CdGa₄P₄Se in #160
functional: PBEsol
CBM effective mass: 0.10 mₑ

kiddcreekite (Cu₆S₈SnW)
functional: r2SCAN
remark: signs depend on the cell's orientation
piezoelectric constant e14: 0.04 C/m2